Calculated properties

Formula; Symmetry; Theory; Result
Ti2V3Ru; P63/mmc; r2SCAN; "reflectance at 450 nm 55 %; reflectance at 550 nm 57 %; reflectance at 633 nm 61 %; reflectance at 650 nm 63 %"
ordered Mg0.25Cd0.25Zn0.5O; I-42m; r2SCAN; "formation energy relative to the convex hull 72 meV atom⁻¹; energy of cohesion 3.94 eV atom⁻¹; calculated density 5.39 g/cm³"